Simulation summary

Calculations on trigonal Cl6KLiPu [#163] with r2SCAN+U yield a normalized first moment of the occupied Cl 3p projected density of states about the VBM of -1.36 eV.